Q: What does LDA give for NaAlSnPbO6 (#146)?
A: The cell volume V (hexagonal axes) is 348.6 Å³ and the number of atoms in the cell is 30.

Q: What does LDA give for K2AgSb (Cmcm)?
A: The cell volume V is 489.6 Å³, the number of atoms in the cell is 16 and the volume per atom is 30.60 Å³.